First-principles data

- Ta5CN4 (space group R-3m): LDA conventional cell volume (hexagonal axes, 30 atoms) 314.2 Å³, volume per atom 10.47 Å³
- Ba3BeN2S (space group No. 123): MACE-MPA-0 (machine-learned potential) cell volume (Z = 1) 173.7 Å³, volume per atom 24.81 Å³
- MgZn (space group Pm-3m): r2SCAN unit cell volume 34.58 Å³, number of formula units Z 1, volume per atom 17.29 Å³
- FeSbO4 (space group Cmmm): HSE06 unit cell volume (Z = 2) 132.7 Å³
- Hf2Zr3TiIn2 (space group Fmmm): BEEF-vdW cell volume V 691.7 Å³, number of formula units Z 4, volume per atom 21.61 Å³
- W2N (space group P63/mmc): HSE06 cell volume (Z = 2) 71.88 Å³
- Sn2TiTe6 (tin titanium telluride) (space group No. 12): vdW-DF2 unit cell volume (Z = 2) 638.5 Å³
- TiNbCu2Ge4 (space group P4mm): r2SCAN conventional cell volume 119.9 Å³, number of atoms in the cell 8